Crystal  Space group  Case  Method  Result
CuTmSb$_2$  P4/nmm  -  r2SCAN  average imaginary part of the interband relative permittivity (800–2500 nm) 17
Au$_2$BaGeSe$_2$S$_2$  C2  -  r2SCAN+rVV10  S quadrupolar coupling constant C$_Q$ (absolute value) 20.9 MHz; frequency of the uppermost S NQR line 11.8 MHz
AgPtAsS2  Cmc21  -  r2SCAN+SOC  valence-band spin splitting Δ$_v$ 0.00 meV; spin-splitting parameter α of the valence band 0.20 eV Å; conduction-band spin splitting Δ$_c$ 120 meV
WTi5Al2  P-4m2  -  PBEsol  volume 15.9 Å³ per atom
Zr$_6$GeSb  Pm$\bar{3}$  -  PBEsol  lowest q = 0 optical phonon frequency ν$_{opt}$ (minus sign if imaginary) 87.32 cm-1
Ru$_3$Sc$_2$Y  P4/mmm  -  r2SCAN  average Bader charge of Y 1.45 e; average Bader charge of Sc 1.49 e; average Bader charge of Ru -1.48 e
CsHO  Cmc2$_1$  -1.5% biaxial strain in the (001) plane  HSE06  theoretical band-gap energy 5.36 eV
Fr3AgF6  C2/m  -  r2SCAN  average QTAIM atomic volume of Fr 40.0 Å³; average QTAIM atomic volume of Ag 12.5 Å³; average QTAIM atomic volume of F 16.9 Å³